First-principles data

When PtCs6Sb2 in R-3m, No. 166 is calculated with r2SCAN+rVV10, the energy above the convex hull is 69 meV/atom, the cohesive energy of the solid is 2.28 eV/atom, the density of states at the Fermi level is 0.10 per eV per atom, the γ_band is 1.98 mJ/(mol K²), the mass density is 5.21 g/cm3 and the formation energy E_f calculated with spin–orbit coupling (SOC) is -0.450 eV/atom. When SnHgCu2TeS3 in Cm, No. 8 is calculated with r2SCAN meta-GGA, the isochoric molar heat capacity at 50 K is 76.0 J/(mol K), the isochoric molar heat capacity at 100 K is 131.2 J/(mol K), the isochoric molar heat capacity at 200 K is 175.2 J/(mol K), the isochoric molar heat capacity at 298 K is 187.2 J/(mol K), the isochoric molar heat capacity at 600 K is 196.8 J/(mol K) and the isochoric molar heat capacity at 1000 K is 198.4 J/(mol K). We ran r2SCAN+rVV10 on SnCuTe2 in P2/m, No. 10 and found that its energy above the convex hull is 73 meV/atom, its cohesive energy of the solid is 3.28 eV/atom, its density of states at the Fermi level is 0.27 per eV per atom, its γ_band is 2.56 mJ/(mol K²), its mass density is 6.45 g/cm3 and its formation energy E_f calculated with spin–orbit coupling (SOC) is -0.116 eV/atom. When Ti4Ir5Ga in P4/mmm is calculated with r2SCAN meta-GGA, the energy above the convex hull is 53 meV/atom, the cohesive energy of the solid is 6.59 eV/atom, the density of states at the Fermi level is 0.72 per eV per atom, the γ_band is 17.1 mJ/(mol K²), the mass density is 13.84 g/cm3 and the formation energy E_f calculated with spin–orbit coupling (SOC) is -0.858 eV/atom. We ran r2SCAN+rVV10 on amorphous 62.1HfO2–19.3Y2O3–18.6Al2O3 (mol%) (remark: a learned potential made the glass) and found that its vibrational entropy (300 K) is 2.29 k_B per atom and its zero-point vibrational energy is 71.0 meV/atom. We ran r2SCAN meta-GGA on BeRu2Ta in Fm-3m, No. 225 and found that its energy above the convex hull is 64 meV/atom, its cohesive energy of the solid is 6.50 eV/atom, its density of states at the Fermi level is 0.76 per eV per atom, its γ_band is 7.20 mJ/(mol K²), its mass density is 12.04 g/cm3 and its formation energy E_f calculated with spin–orbit coupling (SOC) is -0.415 eV/atom. When Sr2Ag3Sn in Cm is calculated with r2SCAN meta-GGA, the energy above the convex hull is 31 meV/atom, the cohesive energy of the solid is 2.98 eV/atom, the density of states at the Fermi level is 0.45 per eV per atom, the γ_band is 6.30 mJ/(mol K²), the mass density is 6.43 g/cm3 and the formation energy E_f calculated with spin–orbit coupling (SOC) is -0.402 eV/atom. We ran r2SCAN meta-GGA on AlPtBiO6 in P-31c, No. 163 and found that its isochoric molar heat capacity at 50 K is 20.7 J/(mol K), its isochoric molar heat capacity at 100 K is 58.5 J/(mol K), its isochoric molar heat capacity at 200 K is 123.3 J/(mol K), its isochoric molar heat capacity at 298 K is 162.9 J/(mol K), its isochoric molar heat capacity at 600 K is 205.2 J/(mol K) and its isochoric molar heat capacity at 1000 K is 216.9 J/(mol K). We ran r2SCAN meta-GGA on RuMgLa2Sr2O8 in P-1, No. 2 and found that its energy above the convex hull is 19 meV/atom, its cohesive energy of the solid is 5.92 eV/atom, its density of states at the Fermi level is 0.14 per eV per atom, its γ_band is 4.5 mJ/(mol K²) and its mass density is 6.11 g/cm3. When RhEuSiN in P4/nmm, No. 129 is calculated with r2SCAN meta-GGA, the energy above the convex hull is 0.0 meV/atom, the cohesive energy of the solid is 5.53 eV/atom, the density of states at the Fermi level is 0.65 per eV per atom, the γ_band is 6.12 mJ/(mol K²) and the mass density is 7.71 g/cm3. We ran r2SCAN meta-GGA on ZnCo2Fe8 in C2/m, No. 12 and found that its energy above the convex hull is 46 meV/atom, its cohesive energy of the solid is 4.44 eV/atom, its density of states at the Fermi level is 0.40 per eV per atom, its γ_band is 10.4 mJ/(mol K²) and its mass density is 8.12 g/cm3. When Sc2MnC2 in C2/m is calculated with PBEsol+DMFT, the linear specific heat coefficient γ is 6.320 mJ/(mol K²). When NiWSrAs2 in I-4m2, No. 119 is calculated with PBEsol+DMFT, the linear specific heat coefficient γ is 9.110 mJ/(mol K²). When W7Ta in P4/mmm, No. 123 is calculated with r2SCAN, harmonic, at constant volume, the harmonic heat capacity CV at 298 K (r2SCAN) is 188.8 J/(mol K). We ran r2SCAN meta-GGA on SrNi5Si2 in Immm and found that its energy above the convex hull is 79 meV/atom, its cohesive energy of the solid is 4.69 eV/atom, its density of states at the Fermi level is 0.54 per eV per atom, its γ_band is 10.24 mJ/(mol K²) and its mass density is 6.49 g/cm3. We ran PET-MAD, anharmonic (SCPH), at 300 K, on a structure that the potential relaxed and DFT didn't on ordered Sc0.5Al0.5N in Pna21, No. 33 (temperature: 300) and found that its equilibrium volume at 300 K (SCPH, MLIP) is 12.28 Å³ per atom and its vibrational entropy at 300 K by SCPH in a learned potential is 27.0 J/(mol K).